With r2SCAN, we obtain for SnCrAgSe4 (Imma, orthorhombic) a 5p-projected electron count per Sn site in the occupied bands of 2.0, a 4p-projected electron count per Se site in the occupied bands of 4.6 and a VBM-referenced center of mass of the occupied Se 4p partial DOS of -2.74 eV.

Calculations on C2H6F3NOSi (P21/c, monoclinic) with r2SCAN+rVV10 yield a 2p-projected electron count per N site in the occupied bands of 3.1, a VBM-referenced center of mass of the occupied N 2p partial DOS of -4.23 eV, a 1s-projected electron count per H site in the occupied bands of 0.7, a VBM-referenced center of mass of the occupied H 1s partial DOS of -4.43 eV, a 3p-projected electron count per Si site in the occupied bands of 0.8 and a VBM-referenced center of mass of the occupied Si 3p partial DOS of -5.20 eV.